Simulation summary

formula & symmetry & theory & net moment [μB per atom] \\
\hline
tetragonal In$_{3}$AlMn$_{4}$ & I4/mmm, #139 & r²SCAN & 1.8 \\